Within PBEsol, CrNW (space group P4/nmm) is found to have an atomic volume of 10.5 Å³/atom.

Within r2SCAN, YAg5 (space group C2/m) (on the lattice of ScAg5) is found to have a mean nearest-neighbor separation of 2.872 Å and an average distance from the Y site to its 12 nearest neighbors of 2.966 Å.

Within r²SCAN+rVV10 and r²SCAN, MgGaAlTeSe3 (space group P1) (remark: signs depend on the cell's orientation) is found to have a piezoelectric coefficient d31 of 0.9 pC/N, a piezoelectric coefficient d32 of -2.1 pC/N, a piezoelectric coefficient d33 of 1.4 pC/N, a piezoelectric coefficient d34 of -0.7 pC/N, a piezoelectric coefficient d35 of 2.1 pC/N and a piezoelectric coefficient d36 of -7.1 pC/N.

LuNaO8S2 (space group P21/m) was studied in r2SCAN, where its m_h* along a equals 1.8 m0 and its out-of-plane hole effective mass (⊥ ab) equals 37 m0.

As32Be16Ge8MoSn7 (space group P-4) was studied in HSEsol (remark: the magnetic order is undecided), where its largest atomic magnetic moment equals 1.35 Bohr magnetons and its volume magnetization μ_0M equals 0.02 T.

Within HSE06 + SOC, the interface of Al0.25Ga0.75As0.6875P0.3125 with In0.125Ga0.875As0.6875P0.3125 on In0.375Ga0.625P(001) is found to have an electron barrier from the first layer into the second layer of -0.274 eV, a hole barrier from the first layer into the second layer of -0.183 eV, a calculated band gap E_g of the first layer of 1.951 eV and a calculated band gap E_g of the second layer of 1.494 eV.

Within r²SCAN+rVV10, Cs2TlCuBr4 (space group Cmcm) is found to have a main component V_zz of the EFG tensor at Cs of -7.01 ×10²¹ V/m², an asymmetry parameter of the electric field gradient at Cs of 0.28, an abs(C_Q) for Cs of 0.581 MHz, a position of the highest-frequency peak in the cesium NQR spectrum of 0.124 MHz, a main component V_zz of the EFG tensor at Tl of -4.10 ×10²¹ V/m² and an asymmetry parameter of the electric field gradient at Tl of 0.32.

Cu4NbRu (space group F-43m) was studied in HSE06, where its ΔE_f equals 0.04 eV atom⁻¹.

AlCu2Nb (space group P4/mmm) was studied in r2SCAN, where its minimum Cu–Al interatomic distance equals 2.52 Å and its minimum Cu–Nb interatomic distance equals 2.77 Å.

AgAu2In3 (space group P-4m2) was studied in r2SCAN, where its ΔE_f equals -0.22 eV atom⁻¹.

Within a learned potential, Si0.65Ta0.13Y0.12Al0.1O1.955 glass is found to have a density of 3.271 g/cm3, a number density (ρ_N) of 67.365 atoms/nm³ and an average cation coordination number of 4.440.

Within r2SCAN, LiNO3 (space group R-3c) is found to have a m_e* (DOS) of 6.8 m0, an effective conduction band density of states (300 K) of 4.4e+20 cm^-3, an energy offset of the second conduction band from the first of 0.00 eV, a hole effective mass of 4.2 m0, a density of states effective mass of holes of 24 m0 and a VB effective density of states at room temperature of 2.9e+21 cm^-3.

Within r2SCAN, Ge4La3Rh4 (space group I-43m) is found to have a color coordinate L* of 75, a CIELAB a* (+ red, − green) of -2, a color parameter b* of 0.00 and a C* (CIELAB color) of 2.

GaO6SbSr2 (space group P21/c) was studied in r²SCAN shifted to the HSE06 gap, where its zero-frequency electronic refractive index equals 1.93, its ε_inf equals 3.72, its n(589 nm) equals 1.97, its Δn(λ → ∞) equals 0.011, its refractive-index anisotropy at 589 nm equals 0.012 and its Abbe no. equals 34.

CrCs2SSe2 (space group C2/c) was studied in r²SCAN+rVV10, where its minimum Cr–S interatomic distance equals 2.18 Å, its minimum Cr–Se interatomic distance equals 2.38 Å and its minimum Cs–S interatomic distance equals 3.46 Å.

Within r2SCAN, Mn3SiTi2 (space group P63/mmc) is found to have an abs(C_Q) for Mn of 34.2 MHz, a position of the highest-frequency peak in the manganese NQR spectrum of 10.1 MHz, a main component V_zz of the EFG tensor at Si of -2.63 ×10²¹ V/m² and an asymmetry parameter of the electric field gradient at Si of 0.51.

Within r2SCAN, Au7Ca3Pd2 (space group R-3m) is found to have an interband imaginary permittivity ε″ at 3 eV of 7.4 and an interband imaginary permittivity ε″ at 5 eV of 4.5.

Within r2SCAN, CdGa4In5 (space group P4/mmm) is found to have a DOS at E_F of 0.36 per eV per atom.

Ag3Cl6Sc (space group R-3) was studied in MACE-MPA-0 (machine-learned potential), where its stiffness matrix element C44 equals 6.68 GPa, its maximum zone-centre phonon frequency ω_max of the modelled cell equals 268.7 cm^-1, its ν_VRH equals 0.390, its polycrystalline longitudinal sound velocity equals 3.438 km/s, its polycrystalline transverse sound velocity equals 1.462 km/s and its Debye temperature Θ_D from the average sound velocity equals 168.7 K.

Within HSEsol+SOC, a CaSe4Y2(110) slab (space group Imma) (11.6 Å thick) is found to have a calculated bandgap energy of 2.33 eV.

As2NiZr2 (space group P63/mmc) was studied in r²SCAN + SOC (remark: The undoped crystal's own electrons and holes change the coefficient by 10 μV/K or more up to 10²¹ per cm³ at 300 K, up to 10²¹ at 600 K and up to 10²¹ at 900 K, and the second set's often at heavier doping and lower temperature too. Those values, of which some even have their sign reversed, hang on the overlap, and on giving electrons and holes the same relaxation time. r2SCAN can close a real gap. HSE06 gives these bands no gap), where its intrinsic carrier concentration n_i at room temperature equals 6.1e+20 cm^-3, its intrinsic carrier concentration n_i at T = 600 K equals 6.9e+20 cm^-3 and its intrinsic carrier concentration n_i at T = 900 K equals 8.3e+20 cm^-3.

Fe3Ga4 (space group C2/m) (at a temperature of 600 K) was studied in r2SCAN, where its 50% quantile of the κ_L-weighted phonon frequency distribution for a 100 nm grain size equals 53 cm^-1 and its 90% quantile of the κ_L-weighted phonon frequency distribution for a 100 nm grain size equals 180 cm^-1.

Within r2SCAN, Ge2LaNi4 (space group R-3m) is found to have a main component V_zz of the EFG tensor at La of -5.11 ×10²¹ V/m², an asymmetry parameter of the electric field gradient at La of 0.00, an abs(C_Q) for La of 25.5 MHz, a position of the highest-frequency peak in the lanthanum NQR spectrum of 5.46 MHz, a main component V_zz of the EFG tensor at Ge of -3.10 ×10²¹ V/m² and an asymmetry parameter of the electric field gradient at Ge of 0.00.

AuRb3S2 (space group R-3c) was studied in r²SCAN+rVV10, where its number of electrons in occupied 4p states per Rb atom equals 6.0, its rubidium 4p band centre (filled states only, valence band top at zero) equals -10.73 eV, its number of electrons in occupied 5d states per Au atom equals 9.6, its gold 5d band centre (filled states only, valence band top at zero) equals -3.14 eV, its number of electrons in occupied 3p states per S atom equals 5.2 and its sulfur 3p band centre (filled states only, valence band top at zero) equals -1.26 eV.

CFO3RbSr (space group P-6m2) was studied in r2SCAN, where its elastic constant C11 equals 91.8 GPa, its elastic constant C12 equals 34.4 GPa, its elastic constant C13 equals 23.6 GPa, its elastic constant C33 equals 101 GPa and its elastic constant C44 equals 16.6 GPa.

Within r2SCAN, P3Ru (space group P-1) is found to have a calculated bandgap energy of 1.18 eV.

Ag3O8PdSc3 (space group C2/m) was studied in r2SCAN, where its bulk modulus K equals 104 GPa.

Within r2SCAN, Au2GaMg (space group P63/mmc) is found to have a bare intraband plasma frequency ħω_p of 6.54 eV, a minimum unscreened ħω_p over polarizations of 4.35 eV, a lowest plasmon frequency of 11.38 eV, a negative of the ratio of the real to the imaginary part of the permittivity at 633 nm of 0.33, a solar absorptance of an opaque sample of 33 % and a visible transmittance T_vis at a film thickness of 10 nm of 24 %.

Experiment gives unstrained Be2F5Rb (phase not stated) a refractive index of 1.332 (mean index). Within PBEsol, Be2F5Rb (space group C2) (+4.5% shear, axes [001] and [010]) is found to have a lowest zone-centre optic mode frequency (negative when imaginary) of 42.84 cm^-1, a one-third of the trace of the high-frequency dielectric tensor of 1.883 and a directionally averaged long-wavelength refractive index of 1.372.

Within PET-MAD-S 1.6 (machine-learned potential), InAlPb2 (space group P4/mmm) is found to have a ΔE_f of 0.18 eV atom⁻¹.

MnSiO3 (space group R-3) (+1.6% biaxial strain in the (0001) plane) was studied in PBEsol, where its lowest zone-centre optic mode frequency (negative when imaginary) equals 162.5 cm^-1.

AgPt5Si (space group P4/mmm) was studied in PBEsol + SOC, where its relative increase in electrical resistivity with temperature at room temperature equals 0.35 % per K, its electrical resistivity at 77 K equals 3.3 μΩ·cm, its ρ_wire (8 nm, 300 K, best of three axes) equals 28 μΩ·cm, its current-weighted MFP at room temperature equals 8.0 nm, its Drude relaxation time at room temperature equals 13 fs and its κ_el at room temperature from the Wiedemann–Franz relation equals 44 W m-1 K-1.